Simulation summary

Compound & Symmetry & Method & Result \\
\hline
Al$_9$Ir$_2$Cs & No. 127 & DFT (r2SCAN) & cell volume V 527.0 Å³; number of atoms in the cell 24 \\
Au2CdGeTe4 & Amm2 & DFT (PBEsol) & cell volume V 496.8 Å³; number of formula units Z 2 \\
Cd$_3$YCsTe$_5$ & No. 160 & DFT (r2SCAN) & conventional cell volume (hexagonal axes) 1116 Å³; number of atoms in the cell 30 \\
Sn$_2$Pb$_2$S$_3$Te & No. 38 & r2SCAN+rVV10 & conventional cell volume (16 atoms) 426.7 Å³ \\
BiSbAlS4Cl & Cm & DFT (LDA) & unit cell volume 330.7 Å³; number of formula units Z 2 \\
LuAsS$_4$ & No. 141 & SevenNet-0 (machine-learned potential) & conventional cell volume (Z = 4) 590.3 Å³; volume per atom 24.60 Å³ \\
Gd$_2$Si$_2$O$_7$ & No. 12 & DFT (r2SCAN) & volume of the conventional unit cell 295.9 Å³; number of formula units Z 2 \\
Nb$_3$HfO$_8$ & No. 47 & MACE-MPA-0 (machine-learned potential) & unit cell volume 149.1 Å³; number of formula units Z 1 \\
ZnPtC$_2$N$_2$ & No. 36 & DFT (r2SCAN) & unit-cell volume 388.3 Å³; number of formula units Z 4 \\
SnHgCu$_2$STe$_3$ & No. 8 & hybrid DFT (HSE06) & cell volume V (16 atoms) 448.7 Å³; volume per atom 28.04 Å³ \\
Au$_2$HfMg & No. 225 & PET-OMAD-S (machine-learned potential) & unit cell volume (Z = 4) 288.6 Å³; volume per atom 18.04 Å³ \\
zinc-blende InP & F-43m & GFN1-xTB (tight binding) & unit cell volume (Z = 4) 213.4 Å³ \\
SnLi$_2$N$_2$ & No. 164 & DFT (PBEsol) & volume of the conventional unit cell 50.08 Å³; number of atoms in the cell 5 \\
VInO$_4$ & No. 60 & DFT (r2SCAN) & volume of the conventional unit cell 270.2 Å³; number of atoms in the cell 24; volume per atom 11.26 Å³ \\
ZrTiBr6 & P-1 & r2SCAN+U+rVV10 & unit-cell volume (16 atoms) 489.3 Å³ \\
Ge & - & PET-OMAD-S (machine-learned potential) & unit cell volume (8 atoms) 182.4 Å³ \\
Sc$_{29}$Y$_2$BaS$_{32}$ & No. 123 & DFT (r2SCAN) & unit cell volume (64 atoms) 1174 Å³ \\
Zr4RhCu & Cmmm & rev-vdW-DF2 & volume of the conventional unit cell (Z = 2) 229.1 Å³; volume per atom 19.09 Å³ \\
PtPd$_3$As$_8$ & No. 148 & DFT (r2SCAN) & unit cell volume (hexagonal axes, Z = 3) 655.4 Å³ \\
ordered In$_{0.5}$Al$_{0.5}$P & No. 122 & DFT (r2SCAN) & cell volume (16 atoms) 366.8 Å³; volume per atom 22.93 Å³ \\
Zn$_2$CdMg$_2$Te$_5$ & No. 160 & DFT (r2SCAN) & unit cell volume (hexagonal axes) 958.4 Å³; number of atoms in the cell 30 \\
alpha-GeTe & No. 160 & DFT (PBE) & cell volume (hexagonal axes, 6 atoms) 170.3 Å³ \\
SnVO4 & C2/c & DFT (r2SCAN) & cell volume V (Z = 8) 753.1 Å³ \\
In$_2$PSb & No. 156 & PET-OMAD-S+D3(BJ) (machine-learned potential) & cell volume V 115.1 Å³; number of formula units Z 1; volume per atom 28.77 Å³ \\
Cd4SeS3 & Cm & DFT (PBE) & volume of the unit cell 435.6 Å³; number of formula units Z 2; volume per atom 27.22 Å³ \\
Sn$_2$Ni$_3$S$_2$ & No. 166 & AM05 & unit cell volume (hexagonal axes) 330.8 Å³; number of atoms in the cell 21 \\
TaRuPt4 & F-43m & DFT (PBEsol) & unit-cell volume 379.6 Å³; number of formula units Z 4; volume per atom 15.82 Å³ \\
PO2Cl3 & P-1 & r2SCAN+D4 & volume of the conventional unit cell 268.4 Å³; number of atoms in the cell 12 \\
TaPt2 & Cmcm & DFT (r2SCAN) & unit cell volume (Z = 4) 193.4 Å³ \\
TiMgTe$_2$ & No. 164 & DFT (PBEsol) & unit cell volume 95.12 Å³; number of formula units Z 1 \\
orthorhombic TlBr & - & r2SCAN+rVV10 & unit cell volume (8 atoms) 261.4 Å³ \\
Na$_2$CsSb & No. 166 & hybrid DFT (HSE06) & unit cell volume (hexagonal axes) 470.8 Å³; number of formula units Z 3; volume per atom 39.23 Å³ \\